{"compound": "SnCoMgO4", "space_group": "Imma", "method": "r2SCAN+U", "hydrostatic pressure coefficient of the energy gap [meV/GPa]": 15.0, "calculated ∂E_g/∂(ln V) [eV]": -2.28, "calculated dE_g^dir/d ln V [eV]": -2.28, "volume scaling exponent of the magnetic moment": 0.06, "bulk modulus (K) [GPa]": 153}
{"compound": "K2TeBr2Cl4", "space_group": "I4/m", "method": "r2SCAN+rVV10", "energy above the hull (EAH) [meV atom⁻¹]": 4, "cohesive energy per atom [eV atom⁻¹]": 2.79, "density [g/cm³]": 3.17, "DFT+SOC formation energy [eV atom⁻¹]": -1.389}
{"compound": "Mg3CuGa12", "space_group": "P4/mmm", "method": "r2SCAN", "⟨q_Bader⟩(Mg) [e]": 1.58, "⟨q_Bader⟩(Cu) [e]": -0.05, "⟨q_Bader⟩(Ga) [e]": -0.39}
{"compound": "Zn2AuTa", "space_group": "Fm-3m", "method": "vdW-DF-cx", "ΔE_f [eV atom⁻¹]": 0.1}
{"compound": "MgSr2TeO6 (31-1) surface", "space_group": "C2/m", "system": "top layer O, then O", "method": "r2SCAN", "filled surface-state position with respect to the VB maximum [eV]": 0.60, "lowest empty surface level below the bottom of the conduction band [eV]": 0.13, "scalar surface stress ½ Tr f (positive if tensile) [N/m]": -0.1}
{"compound": "ZnAgHf", "space_group": "P4/nmm", "method": "PBEsol", "lowest zone-center optical phonon frequency (negative if imaginary) [cm-1]": 73.86}
{"compound": "C6H2ClLi2N9", "space_group": "P1", "method": "r2SCAN+rVV10", "hole eff. mass (21° from [11−1]) [m₀]": 3.0, "hole eff. mass (6° from [1−11]) [m₀]": 6.7, "hole eff. mass (4° from [011]) [m₀]": 27}
{"compound": "alpha-potassium lutetium tungstate", "method": "r2SCAN", "avg. Bader vol. (K) [Å3]": 17.9, "avg. Bader vol. (Lu) [Å3]": 11.7, "avg. Bader vol. (W) [Å3]": 9.1, "avg. Bader vol. (O) [Å3]": 13.3}
{"compound": "TlRb4F5", "space_group": "I4", "method": "LMBJ", "remark": "doubtful", "hole effective mass m_h* harmonically averaged over directions [m₀]": 2.215}
{"compound": "Nb2Ta2Ti", "space_group": "C2/m", "method": "r2SCAN", "avg. Bader vol. (Ti) [Å3]": 12.1, "avg. Bader vol. (Ta) [Å3]": 19.6, "avg. Bader vol. (Nb) [Å3]": 19.0}
{"compound": "Ti2CsCl7", "space_group": "P2/c", "system": "calculated at 600 K", "method": "r2SCAN+U+rVV10", "median heat-carrier MFP [nm]": 5.8, "thermal-conductivity-weighted median phonon group velocity [km/s]": 1.8, "median lifetime of heat-carrying phonons [ps]": 3.3}
{"compound": "AuAsO3", "space_group": "C2/m", "system": "conduction electrons", "method": "HSE06 + spin-orbit coupling", "Seebeck coefficient α for a doping density of 1e+18/cm³ at 900 K [μV K⁻¹]": -109, "Seebeck coefficient α for a doping density of 1e+19/cm³ at 900 K [μV K⁻¹]": -184, "Seebeck coefficient α for a doping density of 1e+20/cm³ at 900 K [μV K⁻¹]": -147}
{"compound": "ZrHgF6", "space_group": "Fm-3m", "method": "HSE06", "calculated E_g [eV]": 6.0}
{"compound": "Hg3MgLi4 (100) surface", "space_group": "Immm", "method": "r2SCAN", "surface formation energy [J/m2]": 0.6}
{"compound": "InScO3", "space_group": "P63/mmc", "system": "calculated at 300 K", "method": "r2SCAN", "phonon thermal conductivity (κ_ph) [W/(m K)]": 13, "isotopically pure lattice thermal conductivity [W/(m K)]": 13, "lattice thermal conductivity including grain-boundary scattering (100 nm grains) [W/(m K)]": 8.6, "thermal diffusivity due to phonons [mm²/s]": 5.0, "constant-volume volumetric heat capacity ρc_v [MJ/(m³ K)]": 2.53, "heat-capacity-weighted anharmonic linewidth (% of frequency)": 2.2}
{"compound": "Al2GaScS6", "space_group": "C2/c", "method": "r2SCAN", "elastic stiffness C11 [GPa]": 121, "elastic stiffness C12 [GPa]": 38.1, "elastic stiffness C13 [GPa]": 55.6, "elastic stiffness C22 [GPa]": 114, "elastic stiffness C23 [GPa]": 63.5, "elastic stiffness C33 [GPa]": 138}